At the r2SCAN+SOC level, orthorhombic Ru<sub>2</sub>Ge (space group Immm) shows a volume of 14 Å³ per atom. At the r2SCAN+rVV10 level, monoclinic Sn<sub>6</sub>TeSe<sub>2</sub>S<sub>3</sub> (space group C2/m) shows a single-crystal elastic constant C44 of 45.9 GPa, a single-crystal elastic constant C55 of 16.3 GPa, a single-crystal elastic constant C66 of 15.8 GPa, a single-crystal elastic constant C15 of 16.3 GPa, a single-crystal elastic constant C25 of -0.8 GPa and a single-crystal elastic constant C35 of -3.1 GPa. At the r2SCAN+rVV10 level, a neutral vacant Bi site in monoclinic Bi<sub>2</sub>In<sub>4</sub>S<sub>9</sub> (space group P2<sub>1</sub>/m) (2e site (0.1, 0.25, 0.1), under Bi-rich conditions) shows a defect formation energy (no ionic relaxation) of 5.00 eV and a change in total magnetization of 1 μ_B. At the HSE06 hybrid DFT level, a vacant Ga site in zinc-blende gallium phosphide (remark: further charges may be stable) shows a PL FWHM (300 K, electron capture, initial charge -2) of 0.27 eV. According to DD-RSH-CAM, rhombohedral Ag<sub>2</sub>CaPbCl<sub>6</sub> (space group R3) has a computed bandgap of 6.1 eV. At the r2SCAN+rVV10 level, a small hole polaron in fibrous red phosphorus (space group P-1) (remark: no self-trapped carrier was found) shows a self-trapping energy of 0.00 eV. At the r2SCAN meta-GGA level, cubic GdMg<sub>2</sub>Ag (space group Fm-3m) shows a volume of 22 Å³ per atom. According to MACE-MPA-0 (machine-learned potential), KCd2InSe4 (space group I-42m) (+3% biaxial strain in the (001) plane) (remark: doubtful: it relaxed to a cell whose proportions differ from the given one's by over 8%) has a strain energy of 1.809 meV/atom and an avg. in-plane stress (+ = tension) of 0.317 GPa. At the r2SCAN meta-GGA level, TiRhPdIn (space group I-4m2) shows an intraband plasma frequency of 1.66 eV, a root-mean-square Fermi velocity of 2.72 ×10⁵ m/s, a λ × ρ<sub>0</sub> of 53.0 ×10⁻¹⁶ Ω m², a lowest free-carrier plasma energy of 1.43 eV, a max. plasma freq. of 2.03 eV and a ρλ along the most favorable axis of 36.7 ×10⁻¹⁶ Ω m². At the PET-OMAD-S (machine-learned potential) level, orthorhombic In<sub>2</sub>B<sub>2</sub>AsSb<sub>3</sub> (space group Pmm2) shows a lowest optical-branch frequency at the BZ center (negative for an imaginary mode) of 43.67 1/cm. According to r2SCAN meta-GGA, orthorhombic In<sub>2</sub>SnMoO<sub>8</sub> (space group Cmmm) has a principal EFG component V<sub>zz</sub> at the In site of 6.74 ×10²¹ V/m², an electric field gradient asymmetry η at the indium nucleus of 0.57, an In quadrupolar coupling constant C<sub>Q</sub> (absolute value) of 126 MHz, a highest In NQR frequency of 20.4 MHz, a principal EFG component V<sub>zz</sub> at the Sn site of -20.3 ×10²¹ V/m² and an electric field gradient asymmetry η at the tin nucleus of 0.40. At the r2SCAN meta-GGA level, Y2Pt4Zn3Ga (space group P-4m2) shows a bulk modulus of 135 GPa. At the r2SCAN+DMFT at 600 K with no U on the anions, paramagnetic, at long wavelengths level, double perovskite Mn<sub>2</sub>CrSbO<sub>6</sub> shows a long-wavelength refractive index from DMFT of 2.13. According to r2SCAN+rVV10, monoclinic K<sub>3</sub>BP<sub>2</sub> (space group C2/c) has a K/μ of 2.28, a P-wave velocity V<sub>P</sub> of 4.33 km/s, a speed of sound (transverse waves) of 2.28 km/s, a mean sound velocity v<sub>m</sub> of 2.55 km/s, a Debye temperature (Θ<sub>D</sub>) of 249 K and a κ<sub>L</sub>,min of 0.53 W/m·K. At the r2SCAN meta-GGA level, tetragonal Ti<sub>2</sub>N<sub>2</sub>O (space group I4/mmm) (remark: doubtful: two programs disagree under PBEsol) shows an α<sub>V</sub>/3 (300 K) of 1.573 ppm/°C. According to HSE06 hybrid DFT, AmI2 (space group P21/c) has a computed bandgap of 2.4 eV. According to DFT (PBEsol), Zr3Ir2In3 (space group P-62m) has a mean density of states in a window of roughly ±0.2 eV centred on E<sub>F</sub> of 0.358 states/eV per atom, a modulus of rigidity (Hill average) of 61.57 GPa, an E<sub>VRH</sub> of 160.9 GPa, an elastic modulus C<sub>11</sub> of 225.2 GPa, an elastic modulus C<sub>12</sub> of 105.5 GPa and an elastic modulus C<sub>13</sub> of 107.9 GPa. According to r2SCAN+rVV10 with HSE06 band edges, P-6m2 MoP(10-11) on P212121 Ag2GeO3(011) (remark: this method failed a lab check: a barrier's change between two metals on one substrate) has an n-type Schottky barrier height of -0.23 eV and a p-type Schottky barrier height of 1.47 eV. At the r2SCAN+rVV10 level, monoclinic MgBi (space group C2/m) shows a density of states at the Fermi energy of 0.29 per eV per atom. At the r2SCAN with HSE06 band edges level, Sr on La's site in Ruddlesden-Popper SrLa2Al2O7 (space group I4/mmm) (remark: further charges may be stable) shows a (0/−1) thermodynamic transition level above the valence band edge of 0.74 eV and a (0/−1) thermodynamic transition level below the conduction band edge of 3.64 eV. According to r2SCAN+rVV10 with HSE06 band edges, Pnma K2SO4(100) on P42/mnm SnO2(101) has a valence band offset ΔE<sub>v</sub> (positive if lower in SnO<sub>2</sub>) of 1.43 eV and a conduction band offset ΔE<sub>c</sub> (positive if lower in SnO<sub>2</sub>) of 6.16 eV. At the r2SCAN meta-GGA level, orthorhombic Mo<sub>7</sub>B<sub>2</sub> (space group Pmmn) shows an E<sub>form</sub> of -0.2 eV per atom. At the r2SCAN with HSE06 band edges level, H vacancy in NaYRuH6 (space group F-43m) (in the growth that favours it most) shows a formation energy in the +1 charge state with the Fermi level at the valence band maximum of -1.04 eV, a formation energy in the 0 charge state with the Fermi level at the valence band maximum of 0.83 eV and a formation energy in the -1 charge state with the Fermi level at the valence band maximum of 4.07 eV. At the r2SCAN meta-GGA level, cubic MnPtCuGa (space group F-43m) shows a μ_0M_s of 0.82 T and a spin polarization of the density of states at the Fermi level of 3 %.